First-principles data

According to Boltzmann equation in r2SCAN+rVV10, with Hg's mass set to 24.3, orthorhombic Hg₂ZnS₃ in Cmc2₁ (temperature: 300, mass of: Hg, mass: 24.3) has a relative coherence contribution to the lattice thermal conductivity at room temperature (BTE, r2SCAN, one element's mass changed) of 17.61 %, a four-phonon contribution to the total scattering rate of heat-carrying phonons at room temperature with one element's mass modified (BTE, r2SCAN) of 36.7 %, a Λ_50 at room temperature (phonon BTE, r2SCAN, mass of one element changed) of 18.6 nm, a r2SCAN phonon thermal conductivity in the a direction at room temperature from Boltzmann transport theory with one element's mass artificially altered of 1.86 W/m·K, a b-axis lattice thermal conductivity at room temperature (BTE, r2SCAN) with the atomic mass of one element changed of 1.82 W/m·K and a c-axis lattice thermal conductivity at room temperature from the Boltzmann transport equation in r2SCAN with the atomic mass of one element altered of 2.06 W/m·K.
According to Boltzmann equation in r2SCAN, with S's mass set to 127.6, monoclinic Cu₂ZnSiTeS₃ in Cm (temperature: 300, mass of: S, mass: 127.6) has a relative coherence contribution to the lattice thermal conductivity at room temperature (BTE, r2SCAN, one element's mass changed) of 2.19 %, a four-phonon contribution to the total scattering rate of heat-carrying phonons at room temperature with one element's mass modified (BTE, r2SCAN) of 11.9 %, a Λ_50 at room temperature (phonon BTE, r2SCAN, mass of one element changed) of 85.1 nm, a r2SCAN phonon thermal conductivity in the a direction at room temperature from Boltzmann transport theory with one element's mass artificially altered of 5.82 W/m·K, a b-axis lattice thermal conductivity at room temperature (BTE, r2SCAN) with the atomic mass of one element changed of 4.52 W/m·K and a c-axis lattice thermal conductivity at room temperature from the Boltzmann transport equation in r2SCAN with the atomic mass of one element altered of 5.15 W/m·K.